- Ca3IrZn2 [Pnma, orthorhombic]: r2SCAN meta-GGA density of states at the Fermi level with spin-orbit coupling 0.57 per eV per atom, E_coh (SOC) 2.96 eV/atom
- Zr3Cu4Sn6 [I4/mmm]: r2SCAN meta-GGA density of states at the Fermi level with spin-orbit coupling 0.27 per eV per atom
- Y8AsP3Te3 [R-3m, rhombohedral]: r2SCAN+rVV10 density of states at the Fermi level with spin-orbit coupling 0.44 per eV per atom
- ScIrPdZn [F-43m, cubic]: r2SCAN meta-GGA density of states at the Fermi level with spin-orbit coupling 0.27 per eV per atom